DFT results

crystal	space group	functional	r2SCAN gap without the coupling [eV]
triclinic C24H38N2O4	P-1	r2SCAN meta-GGA	3.19
triclinic Al1 P1 S4	P-1	r2SCAN meta-GGA	2.76
orthorhombic Ag1 Cu1 Hg1 I4	P222	r2SCAN meta-GGA	0.90
orthorhombic Ca5 F2 N4 Ti1	Amm2	r2SCAN meta-GGA	2.24